{"formula": "hcp Y", "sg": "P63/mmc", "xc": "vdW-DF2", "Y spin moment [Bohr magnetons]": 0.00}